We ran DFT-PBEsol on Ga substituting for Al in WCrFeAl [F-43m] (1 in 8) and found that its D(E) averaged from about 0.4 eV below to about 0.4 eV above E<sub>F</sub> is 0.956 states/eV per atom, its electron spin polarization in an energy window around E<sub>F</sub> is -41.95 %, its M<sub>tot</sub> per cell is 7.542 Bohr magnetons and its largest atomic spin magnetic moment is 0.644 Bohr magnetons.
When LiFePO4 [Cmcm] is calculated with r²SCAN+U, the effective electron mass in the a direction is 27 m_e.
We ran DFT-HSE06 on Gd3GaO [Pm-3m] and found that its theoretical E<sub>g</sub> is 0.00 eV.
When CoNiAl2 [P4/mmm] (on the lattice of CoNiZn2) is calculated with DFT-HSE06, the lowest zone-center optical phonon frequency (negative if imaginary) is 197.6 cm^-1.
When Pd8Ge2Te [C2/m] is calculated with DFT-r2SCAN, the ε″ (interband, 3 eV) is 11 and the ε″ (interband, 5 eV) is 6.1.
We ran r²SCAN+U on monoclinic PuGaK<sub>2</sub>Br<sub>6</sub> [P2<sub>1</sub>/c, no. 14] and found that its average QTAIM atomic volume of K is 23.1 Å^3, its average QTAIM atomic volume of Ga is 24.3 Å^3, its average QTAIM atomic volume of Pu is 21.5 Å^3 and its average QTAIM atomic volume of Br is 43.4 Å^3.
We ran DFT-r2SCAN on trigonal Mo<sub>3</sub>S<sub>4</sub>Se<sub>2</sub> [P3m1, no. 156] and found that its D(E) averaged from about 0.2 eV below to about 0.2 eV above E<sub>F</sub> is 0.436 states/eV per atom.
When a pair made of an interstitial H atom and a Te atom occupying an As lattice site in GaAs is calculated with DFT-HSE06, the net spin magnetic moment m<sub>s</sub> at defect charge +2 is 0 Bohr magnetons and the net spin magnetic moment m<sub>s</sub> at defect charge 0 is 0 Bohr magnetons.
We ran DFT-HSE06 on triclinic C<sub>22</sub>H<sub>26</sub>CuF<sub>6</sub>N<sub>6</sub>O<sub>2</sub>Si [P-1, no. 2] and found that its theoretical E<sub>g</sub> is 3.36 eV.
We ran DFT-r2SCAN on orthorhombic Al<sub>3</sub>Cu<sub>2</sub>IrZr<sub>2</sub>Hf [Amm2, no. 38] and found that its ε″ (interband, 3 eV) is 13 and its ε″ (interband, 5 eV) is 9.6.
We ran r²SCAN with HSE06 band edges on an O self-interstitial in orthorhombic Nb<sub>2</sub>Ba<sub>2</sub>O<sub>7</sub> [Cmc2<sub>1</sub>, no. 36] (remark: further charges may be stable) and found that its (3+/+) defect level above the top of the valence band is 1.33 eV, its (3+/+) defect level below the bottom of the conduction band is 2.92 eV, its (+/0) defect level above the top of the valence band is 1.54 eV, its (+/0) defect level below the bottom of the conduction band is 2.71 eV, its (0/2-) defect level above the top of the valence band is 2.04 eV and its (0/2-) defect level below the bottom of the conduction band is 2.21 eV.
When orthorhombic RuN<sub>2</sub> [Pnnm, no. 58] (under 9 GPa) is calculated with DFT-HSE06, the D(E) averaged from about 0.2 eV below to about 0.2 eV above E<sub>F</sub> is 0.223 states/eV per atom.
We ran DD-RSH-CAM on MgHg2ZnTe4 [P-4m2] (-0.5% uniaxial strain along [001]) and found that its theoretical E<sub>g</sub> is 1.32 eV.
When triclinic BeNaBO<sub>3</sub> [P-1, no. 2] is calculated with DFT-r2SCAN, the formation energy is -2.60 eV/atom.
We ran DFT-r2SCAN on monoclinic InNaO [C2/m, no. 12] and found that its theoretical E<sub>g</sub> is 0.00 eV.
We ran r²SCAN+rVV10 on cubic Sr<sub>4</sub>Sb<sub>3</sub> [I-43d, no. 220] and found that its ε″ (interband, 0.5 eV) is 33, its ε″ (interband, 0.75 eV) is 7.4, its ε″ (interband, 1 eV) is 7.1, its ε″ (interband, 1.25 eV) is 3.0, its ε″ (interband, 1.5 eV) is 0.99 and its ε″ (interband, 2 eV) is 0.14.
We ran DFT-r2SCAN on monoclinic InZr<sub>4</sub>Sc<sub>8</sub> [C2/m, no. 12] and found that its free-carrier plasma frequency is 2.25 eV, its r.m.s. Fermi speed is 2.04 ×10⁵ m/s, its λ × ρ<sub>0</sub> is 21.2 ×10⁻¹⁶ Ω m², its ħω_p,min is 1.57 eV, its maximum plasma frequency is 3.00 eV and its ρ × λ (best axis) is 12.5 ×10⁻¹⁶ Ω m².
We ran DFT-r2SCAN on K4IrO4 [C2/m] and found that its density-of-states mass of conduction electrons is 16 m_e, its conduction-band effective DOS at 300 K is 1.6e+21 per cm³, its energy difference from the first conduction band to the next with the same spin is 0.00 eV, its m<sub>h</sub> is 27 m_e, its hole DOS effective mass is 15 m_e and its effective DOS N<sub>v</sub> (T = 300 K) is 1.4e+21 per cm³.
When monoclinic Ta<sub>2</sub>Ti<sub>4</sub>C<sub>5</sub> [C2/m, no. 12] is calculated with DFT-r2SCAN, the total magnetic moment per atom is 0.00 μB/atom.
When trigonal ZrLi<sub>2</sub>N<sub>2</sub> [P-3m1, no. 164] is calculated with rev-vdW-DF2, the total magnetic moment per atom is 0.00 μB/atom.
We ran r²SCAN+rVV10 on triclinic Mn(C<sub>3</sub>H<sub>6</sub>O)<sub>2</sub>(SCN)<sub>2</sub> [P-1, no. 2] and found that its mean local plus induced spin moment per Mn atom is 5 Bohr magnetons.
When Chevrel-phase Mo<sub>6</sub>NpSe<sub>8</sub> [R-3, no. 148] (under biaxial strain of +1.5% in the (0001) plane) is calculated with MACE-MPA-0 (machine-learned potential), the volume is 21.2 A^3/atom.
When trigonal La-Au-Zn-Sn compound La2Au4ZnSn [P-3m1, trigonal] is calculated with DFT-r2SCAN, the L* is 77, the a* value is 0.00, the CIELAB b* is 7 and the metric chroma C*<sub>ab</sub> is 7.
We ran DFT-r2SCAN on monoclinic Ni<sub>2</sub>CsP<sub>2</sub> [C2/m, no. 12] and found that its transport spin polarization (negative if minority spins dominate) is 0.00 %, its lowest intraband plasma frequency over all polarization directions is 0.96 eV, its largest principal plasma frequency is 4.34 eV, its ρλ is 26.8 10⁻¹⁶ Ω m², its resistivity times electron mean free path along the axis where the product is smallest is 15.1 10⁻¹⁶ Ω m² and its ρλ figure of merit along the least favorable axis is 266.4 10⁻¹⁶ Ω m².
We ran r²SCAN+U shifted to the HSE06 gap on rhombohedral MnTiP<sub>2</sub>O<sub>8</sub> [R3, no. 146] and found that its theoretical optical absorption onset relative to E<sub>g</sub> is 0.33 eV, its absorption threshold for vertical transitions at α = 10 μm⁻¹ is 2.98 eV, its linear absorption coefficient (direct transitions, 589 nm) is 0.00 per μm and its maximum theoretical PV efficiency for a 0.5-micrometer-thick absorber (direct absorption only) is 7.2 %.
We ran DFT-r2SCAN on TiSi [Cmcm] and found that its phonon free energy F<sub>ph</sub>(50 K) is 55 meV atom⁻¹, its phonon free energy F<sub>ph</sub>(100 K) is 54 meV atom⁻¹, its phonon free energy F<sub>ph</sub>(200 K) is 46 meV atom⁻¹, its phonon free energy F<sub>ph</sub>(298 K) is 30 meV atom⁻¹, its phonon free energy F<sub>ph</sub>(600 K) is -59 meV atom⁻¹ and its phonon free energy F<sub>ph</sub>(1000 K) is -235 meV atom⁻¹.
We ran DFT-r2SCAN on orthorhombic Al<sub>2</sub>Ga<sub>3</sub>Sc [Cmmm, no. 65] and found that its G is 32.9 GPa, its Young's modulus E is 87.0 GPa, its Poisson's ratio is 0.32, its ρ<sub>calc</sub> is 5.07 g/cm^3, its bulk modulus is 82.0 GPa and its universal anisotropy index A^U is 0.26.
When monoclinic H<sub>4</sub>CoO<sub>2</sub>Br<sub>2</sub> [C2/m, no. 12] is calculated with DFT-PBEsol, the formation energy is -0.85 eV/atom.
When a La antisite on the Y site in monoclinic Y<sub>7</sub>LaO<sub>12</sub> [C2/c, no. 15] (Wyckoff site 8f, x = 0.22, y = 0.25, z = 0.72) is calculated with r²SCAN with HSE06 band edges, the (0/-) defect level above the top of the valence band is 5.10 eV and the (0/-) defect level below the bottom of the conduction band is 0.47 eV.
We ran DFT-r2SCAN on tetragonal ZnCu<sub>4</sub>Ni<sub>4</sub> [I4/mmm, no. 139] and found that its total magnetic moment per atom is 0.00 μB/atom.
We ran PET-OMat-S (machine-learned potential) on rhombohedral Zn<sub>3</sub>Cd<sub>3</sub>MgTe<sub>7</sub> [R3m, no. 160] and found that its lowest zone-center optical phonon frequency (negative if imaginary) is 17.89 cm^-1.
When monoclinic sodium cobalt fluoride Na3CoF7 [Cm, monoclinic] is calculated with r²SCAN+U, the NN Co–F separation is 1.78 Å and the NN Na–F separation is 2.10 Å.